Formula	Space group	System	Method	Result
KPb₂LaCl₈	Pmmm	-	r²SCAN+rVV10	average volume per atom 28.4 Å³ per atom
RbTlHgCl₆	P312	-	r²SCAN + spin-orbit coupling	Eg (r2SCAN+SOC) 2.45 eV
ZrNb2N4	C2/c	no spin	r²SCAN	calculated band gap 0.00 eV
MgZnSeS	P3m1	-	r²SCAN shifted to the HSE06 gap	refractive index n (λ → ∞) 2.20; optical dielectric constant 4.86; real refractive index (589 nm) 2.30; long-wavelength refractive-index anisotropy 0.027; birefringence at 589 nm 0.045; Abbe's number 16
Co₄PdNi	P6̄m2	-	r²SCAN	enthalpy of formation 0.03 eV per atom
Ba₂CaMg	Imm2	-	r²SCAN	density of states at the Fermi level 0.77 per eV per atom
CdZnGeO₄	Imma	-	PET-OMat-S (machine-learned potential)	arithmetic mean of the Voigt and Reuss shear moduli 57.10 GPa; modulus of elasticity (Hill average) 148.8 GPa; polycrystalline Poisson's ratio ν (Hill average) 0.303; isotropic aggregate VP 5.755 km s⁻¹; transverse acoustic velocity vT in polycrystalline form 3.058 km s⁻¹; Debye temperature derived from elastic moduli 441.8 K
anti-Ruddlesden-Popper Ca₄Sb₂O	-	-	HSE	calculated band gap 1.54 eV